Simulation summary

Compound & Space group & System & Method & Remark & Result & experiment \\
\hline
Rb4CuF7 & C2/m, No. 12 & - & r2SCAN & - & average volume per atom 20 Å³ per atom & - \\
SrMnNiGe2 & F222, No. 22 & I-4m2 atomic arrangement & PBEsol & - & electronic DOS in a window of about ±0.4 eV centered on the Fermi energy 0.657 states/eV per atom; spin polarisation in the vicinity of the Fermi level 7.32 %; largest single-site spin moment (m_max) 2.773 μB & - \\
Na2Ca2SbBi & P4mm & - & HISS+SOC & - & softest optical mode frequency at q = 0 (negative if unstable) -47.92 1/cm & - \\
RbZrCl5 & C2/c, No. 15 & - & r²SCAN+rVV10 & - & electron density-of-states effective mass 3.5 m_0; effective density of states for electrons at T = 300 K 1.7e+20 cm^-3; energy separation between the two lowest conduction bands 0.02 eV; effective mass (holes) 6.3 m_0; hole DOS mass mdh 11 m_0; hole effective density of states (Nv) at 300 K 8.7e+20 cm^-3 & - \\
Mo2GaC(0001) (P63/mmc)/ZrO2(101) (P42/nmc) junction, lattice match 2 & - & - & r²SCAN+rVV10 & this method failed a lab check: work of separation & interfacial work of separation 2.09 J/m² & - \\
Ti0.875V0.125O2 & Pbca, No. 61 & substitutionally disordered alloy & r2SCAN & - & average volume per atom 11 Å³ per atom & - \\
TlAl7Si16O40(O2)4 & P1, No. 1 & - & r²SCAN+rVV10 & - & net magnetic moment μ 0.0 Bohr magnetons per atom & - \\
CaIr2Zn3 & Cmcm, No. 63 & - & r2SCAN & - & distance between the nearest iridium and zinc atoms 2.50 Å; distance between the nearest calcium and zinc atoms 2.98 Å & - \\
Ba2Zn3As2O2 & I4/mmm & holes & HSE06 + SOC & - & (S²σ/τ)_max at T = 300 K subject to abs(S) ≥ 100 μV/K 5.4 ×10¹⁰ W/(m K² s); (S²σ/τ)_max at T = 600 K subject to abs(S) ≥ 100 μV/K 22 ×10¹⁰ W/(m K² s) & - \\
La6P3OS2 & C2/m & - & r²SCAN+rVV10 & - & width of the photon-energy range with hyperbolic dispersion 0.00 eV; average interband ε₂ between 800 and 2500 nm 4.4 & - \\
LaCoO3 & C2/c & (10-2) surface & r2SCAN & - & γ_surf 1.2 J/m² & - \\
monticellite (CaMgSiO4) & Pnma & - & PBE0 & - & modulus of elasticity in shear (isotropic) 58.9 GPa; Young's modulus (isotropic average) 149 GPa; orientation-averaged Poisson's ratio 0.270; C11 156 GPa; C12 76.7 GPa; C13 59.3 GPa & shear modulus 55.2 GPa (monticellite (olivine), single crystal, 298 K, isotropic average) \\
CaZrGeO5 & P-1, No. 2 & oxygen-site fluorine, Wyck. 2i, x/a = 0.28, y/b = 0.37, z/c = 0.6 & r²SCAN with HSE06 band edges & - & (+1/-1) CTL above the VBM 3.88 eV; (+1/-1) CTL below the CBM 1.78 eV & - \\
YAgSe2 & P212121, No. 19 & yttrium-site zirconium, under the most favorable growth conditions for the defect & r²SCAN with HSE06 band edges & - & E_form (EF at midgap) 0.95 eV & - \\
La5Ni6MoN18 & Cm, No. 8 & - & HSE06 & - & theoretical bandgap 0.0 eV & - \\
WPt12Cu3 & P4/mmm & - & r2SCAN & - & formation energy per atom -0.2 eV/atom & - \\